DFT-PBEsol run on HfRh2Cu intermetallic (space group P4/mmm) finished: elastic Debye temperature = 368.8 K
DFT-HSE06 run on chalcopyrite AlAgS2 (space group I-42d), Bi(Ag) defect, sublattice concentration 1/8 finished: substitution energy = 2.45 eV
DFT-r2SCAN run on CaZnIn5 intermetallic (space group P4/mmm) finished: resistivity from phonons at 300 K (in the basal plane) = 13.15 μΩ cm, resistivity from phonons at 300 K (along c) = 18.27 μΩ cm, electron-phonon coupling constant λ = 0.600, electrons' mean free path at 300 K = 8.962 nm
DFT-HSE06 run on In4LiP3TeS (space group R3m) finished: calculated band gap = 1.13 eV